Crystal & Space group & Method & Result \\
\hline
Zn$_{2}$Au$_{4}$Ce & I4/mmm & PBEsol & volume of the conventional unit cell 251.6 Å³; number of atoms in the cell 14 \\
CuLa$_{2}$Si & Amm2 & r2SCAN+SOC & volume of the conventional unit cell 203.7 Å³; number of formula units Z 2 \\
SnTiScN & P6$_{3}$mc & r2SCAN & volume of the conventional unit cell 124.3 Å³; number of formula units Z 2 \\
ThSi2-type BaGe$_{2}$ & I4$_{1}$/amd & r2SCAN-L & volume of the conventional unit cell (Z = 4) 337.7 Å³ \\
GaNiF$_{5}$ & P2$_{1}$2$_{1}$2 & r2SCAN+U & volume of the conventional unit cell (56 atoms) 614.3 Å³ \\
VAs$_{2}$O$_{5}$ & Cmc2$_{1}$ & r2SCAN+U & volume of the conventional unit cell 468.8 Å³; number of formula units Z 4; volume per atom 14.65 Å³ \\
PdNi$_{2}$La$_{2}$ & P4/mbm & r2SCAN & volume of the conventional unit cell 205.4 Å³; number of atoms in the cell 10 \\
9R-BaRuO3 & R-3m & r2SCAN & volume of the conventional unit cell (hexagonal axes, 45 atoms) 618.6 Å³; volume per atom 13.75 Å³ \\
ZnSnSeTe & Amm2 & LDA & volume of the conventional unit cell (8 atoms) 201.4 Å³ \\
WCrCo2B2 & Pmn21 & r2SCAN & volume of the conventional unit cell 115.8 Å³; number of formula units Z 2; volume per atom 9.650 Å³ \\
Rh$_{2}$BaP$_{2}$ & I4/mmm & PBE & volume of the conventional unit cell 203.0 Å³; number of formula units Z 2 \\
VNiAl2 & P4/mmm & r2SCAN & volume of the conventional unit cell 53.04 Å³; number of atoms in the cell 4; volume per atom 13.26 Å³ \\
AlCoRuNb & F$\bar{4}$3m & MACE-MPA-0 (machine-learned potential) & volume of the conventional unit cell (16 atoms) 225.4 Å³ \\
CuRaSeF & P4/nmm & r2SCAN+rVV10 & volume of the conventional unit cell (8 atoms) 170.7 Å³ \\
TlOH·H$_{2}$O & Cmc2$_{1}$ & rev-vdW-DF2 & volume of the conventional unit cell 280.8 Å³; number of formula units Z 4 \\
rock-salt BaO & Fm-3m & PET-OMAD-S (machine-learned potential) & volume of the conventional unit cell 167.3 Å³; number of atoms in the cell 8 \\
CaO & P6$_{3}$mc & r2SCAN+rVV10 & volume of the conventional unit cell 128.9 Å³; number of atoms in the cell 8 \\
Pd$_{2}$Sr$_{2}$SbAs & C2/m & optB88-vdW & volume of the conventional unit cell 627.3 Å³; number of formula units Z 4 \\
CaAl2As2 & P63/mmc & r2SCAN+rVV10 & volume of the conventional unit cell 230.3 Å³; number of formula units Z 2 \\
AlPt$_{5}$Hf & P4/mmm & r2SCAN & volume of the conventional unit cell 112.6 Å³; number of atoms in the cell 7 \\
ZrBeTe & P$\bar{3}$m1 & r2SCAN & volume of the conventional unit cell (Z = 2) 128.9 Å³ \\
TaVS5 & I4mm & PBE & volume of the conventional unit cell (14 atoms) 448.2 Å³ \\
Pb$_{3}$SeTe$_{2}$ & C2/c & PBEsol & volume of the conventional unit cell (24 atoms) 761.4 Å³ \\
CdMnI4 & I-4 & r2SCAN+rVV10 & volume of the conventional unit cell (Z = 2) 474.0 Å³; volume per atom 39.50 Å³ \\
V$_{2}$NiN$_{2}$ & I4/mmm & r2SCAN & volume of the conventional unit cell (Z = 2) 95.40 Å³ \\
Ta$_{2}$ZrC$_{3}$ & P$\bar{3}$m1 & PET-OMat-S (machine-learned potential) & volume of the conventional unit cell 70.56 Å³; number of formula units Z 1 \\
K$_{4}$HClBr$_{2}$ & P2/m & PET-OMat-S (machine-learned potential) & volume of the conventional unit cell (8 atoms) 266.1 Å³ \\
SrMg6AlIn & P4mm & r2SCAN & volume of the conventional unit cell 224.3 Å³; number of formula units Z 1 \\
CdZnAlIn3O8 & R3m & Hartree-Fock & volume of the conventional unit cell (hexagonal axes, 42 atoms) 523.1 Å³; volume per atom 12.46 Å³ \\
WTiZr$_{2}$Si$_{8}$ & C222 & PBE & volume of the conventional unit cell 364.9 Å³; number of formula units Z 2 \\
Y5ScIn4 & P4/mmm & r2SCAN & volume of the conventional unit cell 270.6 Å³; number of formula units Z 1 \\
CdPd$_{2}$Pt$_{2}$ & Immm & HSE06 & volume of the conventional unit cell (Z = 2) 157.7 Å³ \\